r2SCAN+rVV10 run on Nd4N2Te3 (Pnma), temp. 600 K finished: frequency ω at which the normalized cumulative κ_L reaches 50% = 35 cm-1, frequency ω at which the normalized cumulative κ_L reaches 90% = 422 cm-1
r2SCAN run on CuCoAlSe4 (P4122), temp. 300 K finished: frequency ω at which the normalized cumulative κ_L reaches 50% = 44 cm-1, frequency ω at which the normalized cumulative κ_L reaches 90% = 84 cm-1
r2SCAN run on BaBiRuO6 (P312), temp. 300 K finished: frequency ω at which the normalized cumulative κ_L reaches 50% = 51 cm-1, frequency ω at which the normalized cumulative κ_L reaches 90% = 138 cm-1
r2SCAN+rVV10 run on W3MoTe2Se6 (P-6m2), temp. 600 K finished: frequency ω at which the normalized cumulative κ_L reaches 50% = 65 cm-1, frequency ω at which the normalized cumulative κ_L reaches 90% = 104 cm-1
r2SCAN run on La2Sn2O7 (Fd-3m), temp. 300 K finished: frequency ω at which the normalized cumulative κ_L reaches 50% = 51 cm-1, frequency ω at which the normalized cumulative κ_L reaches 90% = 165 cm-1
r2SCAN+U run on Ba4Mn3ScO12 (R-3m), temp. 600 K finished: frequency ω at which the normalized cumulative κ_L reaches 50% = 57 cm-1, frequency ω at which the normalized cumulative κ_L reaches 90% = 220 cm-1
r2SCAN run on Li5NCl2 (R-3m), temp. 300 K finished: frequency ω at which the normalized cumulative κ_L reaches 50% = 100 cm-1, frequency ω at which the normalized cumulative κ_L reaches 90% = 238 cm-1
r2SCAN+rVV10 run on AcPaS4 (P4/mmm), at 600 K finished: frequency ω at which the normalized cumulative κ_L reaches 50% = 48 cm-1, frequency ω at which the normalized cumulative κ_L reaches 90% = 200 cm-1
r2SCAN+rVV10 run on HgZnSeS (R3m), at 300 K finished: frequency ω at which the normalized cumulative κ_L reaches 50% = 63 cm-1, frequency ω at which the normalized cumulative κ_L reaches 90% = 109 cm-1
r2SCAN run on SmCuO2 (R-3m), temp. 300 K finished: frequency ω at which the normalized cumulative κ_L reaches 50% = 42 cm-1, frequency ω at which the normalized cumulative κ_L reaches 90% = 135 cm-1
r2SCAN run on Na2BSO4F3 (P-1), at 300 K finished: frequency ω at which the normalized cumulative κ_L reaches 50% = 48 cm-1
r2SCAN run on BiZn2ScO6 (R3), temp. 300 K finished: frequency ω at which the normalized cumulative κ_L reaches 50% = 46 cm-1, frequency ω at which the normalized cumulative κ_L reaches 90% = 163 cm-1
r2SCAN+rVV10 run on MgHgSn2P4 (I-4), temp. 300 K finished: frequency ω at which the normalized cumulative κ_L reaches 50% = 26 cm-1, frequency ω at which the normalized cumulative κ_L reaches 90% = 103 cm-1
r2SCAN run on GaSbO4 (P21/c), at 300 K finished: frequency ω at which the normalized cumulative κ_L reaches 50% = 102 cm-1, frequency ω at which the normalized cumulative κ_L reaches 90% = 236 cm-1
r2SCAN+rVV10 run on BiAuO2 (P21/m), temp. 300 K finished: frequency ω at which the normalized cumulative κ_L reaches 50% = 35 cm-1, frequency ω at which the normalized cumulative κ_L reaches 90% = 134 cm-1
r2SCAN run on ordered Mg0.25Zn0.75Se (P-43m), temp. 300 K finished: frequency ω at which the normalized cumulative κ_L reaches 50% = 46 cm-1, frequency ω at which the normalized cumulative κ_L reaches 90% = 95 cm-1
r2SCAN+U run on MnOF (P41212), temp. 600 K finished: frequency ω at which the normalized cumulative κ_L reaches 50% = 103 cm-1, frequency ω at which the normalized cumulative κ_L reaches 90% = 247 cm-1
r2SCAN run on Ag2MgSnS4 (P-42m), at 300 K finished: frequency ω at which the normalized cumulative κ_L reaches 50% = 42 cm-1, frequency ω at which the normalized cumulative κ_L reaches 90% = 94 cm-1
r2SCAN run on alpha-BaAlF5, temp. 600 K finished: frequency ω at which the normalized cumulative κ_L reaches 50% = 47 cm-1, frequency ω at which the normalized cumulative κ_L reaches 90% = 340 cm-1
r2SCAN+rVV10 run on ThRhSb (F-43m), temp. 600 K finished: frequency ω at which the normalized cumulative κ_L reaches 50% = 63 cm-1, frequency ω at which the normalized cumulative κ_L reaches 90% = 116 cm-1
r2SCAN+rVV10 run on NbSe3 (P21/m), temp. 600 K finished: frequency ω at which the normalized cumulative κ_L reaches 50% = 38 cm-1, frequency ω at which the normalized cumulative κ_L reaches 90% = 139 cm-1
r2SCAN run on PdAuF5 (P-1), temp. 300 K finished: frequency ω at which the normalized cumulative κ_L reaches 50% = 46 cm-1, frequency ω at which the normalized cumulative κ_L reaches 90% = 174 cm-1
r2SCAN run on brown phase BaNd2CuO5, temp. 300 K finished: frequency ω at which the normalized cumulative κ_L reaches 50% = 62 cm-1, frequency ω at which the normalized cumulative κ_L reaches 90% = 246 cm-1
r2SCAN+U+rVV10 run on gamma-FeO(OH) (Cmc21), temp. 300 K finished: frequency ω at which the normalized cumulative κ_L reaches 50% = 76 cm-1, frequency ω at which the normalized cumulative κ_L reaches 90% = 232 cm-1
r2SCAN run on LaTiSbO6 (P312), temp. 300 K finished: frequency ω at which the normalized cumulative κ_L reaches 50% = 65 cm-1, frequency ω at which the normalized cumulative κ_L reaches 90% = 205 cm-1
r2SCAN run on Ba2CaCu3F14 (C2/c), at 300 K finished: frequency ω at which the normalized cumulative κ_L reaches 50% = 42 cm-1, frequency ω at which the normalized cumulative κ_L reaches 90% = 145 cm-1
r2SCAN run on MgHfN2 (I41/amd), temp. 300 K finished: frequency ω at which the normalized cumulative κ_L reaches 50% = 56 cm-1, frequency ω at which the normalized cumulative κ_L reaches 90% = 274 cm-1
r2SCAN run on Co5PtS8 (F-43m), temp. 600 K finished: frequency ω at which the normalized cumulative κ_L reaches 50% = 50 cm-1, frequency ω at which the normalized cumulative κ_L reaches 90% = 190 cm-1
r2SCAN run on Ba6Mg7H26 (Immm), temp. 300 K finished: frequency ω at which the normalized cumulative κ_L reaches 50% = 49 cm-1, frequency ω at which the normalized cumulative κ_L reaches 90% = 264 cm-1
r2SCAN run on Zr2RuPtBi2 (I-42d), temp. 300 K finished: frequency ω at which the normalized cumulative κ_L reaches 50% = 47 cm-1, frequency ω at which the normalized cumulative κ_L reaches 90% = 90 cm-1
r2SCAN run on BaBiO(BO3) (Pnma), temp. 600 K finished: frequency ω at which the normalized cumulative κ_L reaches 50% = 42 cm-1, frequency ω at which the normalized cumulative κ_L reaches 90% = 175 cm-1
r2SCAN+U run on Mg2FeTaO6 (R3), temp. 600 K finished: frequency ω at which the normalized cumulative κ_L reaches 50% = 62 cm-1, frequency ω at which the normalized cumulative κ_L reaches 90% = 138 cm-1